DFT results

HSE06 hybrid DFT predicts that Ag2ZnBr2Cl2 [No. 31] has a calculated direct gap Eg^dir of 3.57 eV and a calculated band gap with SOC of 3.54 eV.